{"compound": "BaPtGa", "space_group": "#198", "method": "r2SCAN", "volume of the unit cell (12 atoms) [Å³]": 324.7, "volume per atom [Å³]": 27.06}
{"compound": "Rh2ZnGe", "space_group": "Fm-3m", "method": "PET-MAD-S 1.6 (machine-learned potential)", "unit cell volume [Å³]": 214.0, "number of formula units Z": 4}
{"compound": "Al2NP", "space_group": "#187", "method": "PBE+D3(BJ)", "cell volume (4 atoms) [Å³]": 76.91}
{"compound": "KNaFeF4", "space_group": "I4mm", "method": "SevenNet-l3i5+D3(BJ) (machine-learned potential)", "unit cell volume (Z = 2) [Å³]": 213.1}